Computed values

Crystal  Symmetry  Theory  Result  measured
VH$_2$(110) [Fm-3m]/GeO$_2$(110) [P4$_2$/mnm] interface  -  r2SCAN+rVV10  shortest distance across 1.94 Å; interface dipole -2.42 eV  -
GeMgO$_3$  Cc, no. 9  r²SCAN  bulk modulus 80 GPa  GeMgO3 (ilmenite, R-3): bulk modulus 195 GPa (diamond-anvil powder XRD)